Ru2PdGa4 (I4/mmm, No. 139) by r²SCAN -> λ at the reflectance dip 440 nm, R at the reflectance dip 37 %
ScPd2Sn2 (Pmmn, No. 59) by r²SCAN -> λ at the reflectance dip 410 nm, R at the reflectance dip 43 %
NiSbS (P213) by r²SCAN -> λ at the reflectance dip 530 nm, R at the reflectance dip 43 %
ScVC2 (P63/mmc, No. 194) by r²SCAN -> λ at the reflectance dip 420 nm, R at the reflectance dip 34 %
MnB4 (Immm) by r²SCAN -> λ at the reflectance dip 720 nm, R at the reflectance dip 38 %
Ac2GeTe (R-3m, No. 166) by r²SCAN+rVV10 -> λ at the reflectance dip 580 nm, R at the reflectance dip 26 %
TbCuAs2 (P4/nmm, No. 129) by r²SCAN -> λ at the reflectance dip 480 nm, R at the reflectance dip 38 %
CuPd3Se6 (R3, No. 146) by r²SCAN -> λ at the reflectance dip 620 nm, R at the reflectance dip 59 %